DFT results

With r2SCAN, we obtain for Cu3Pt3Rh2 (Immm, #71) a formation energy from the elements of -0.1 eV atom⁻¹.